Simulation summary

With r2SCAN, we obtain for Mg3ZnO4 [P4/mmm, tetragonal] a mass-specific heat capacity at room temperature of 0.776 J g⁻¹ K⁻¹.